Calculated properties

Task: estimate the r2SCAN+U+rVV10 result for MgMn₃Br₈ (R3̄m).
Answer: formation enthalpy -1.4 eV atom⁻¹